Calculations on an oxygen atom occupying an arsenic lattice site (OAs) in ordered InAs0.75P0.25 [No. 25] (site 2g at 0 0.25 0.75, in the growth that favours it most) with r2SCAN+rVV10 with HSE06 band edges yield a defect formation enthalpy with the Fermi energy at midgap of 1.52 eV.

Calculations on AuH2K [No. 166] with DFT-LDA (remark: doubtful: it relaxed to a cell whose proportions differ from the given one's by over 8%) yield a mean atomic volume of 18 Å³/atom.